Q: What does DFT-r2SCAN give for GaAl3N4 (C2/m) (-1.5% biaxial strain in the (001) plane)?
A: The longest distance from Ga to its first shell of neighbours is 2.090 Å and the strain normal to the (001) plane is 0.933 %.